* triclinic C16H14O5 [#2]: r²SCAN+rVV10 electron mass (at 25° from [1−10]) 1.8 m_e, electron mass (at 15° from [110]) 3.1 m_e
* rhombohedral RbAg2RhF6 [#148], -0.8% biaxial strain parallel to (11-20): DFT (PBEsol) lowest optical phonon at the zone centre (negative if imaginary) 57.43 cm⁻¹, mean electronic relative permittivity 3.197, long-wavelength refractive index (mean over directions) 1.788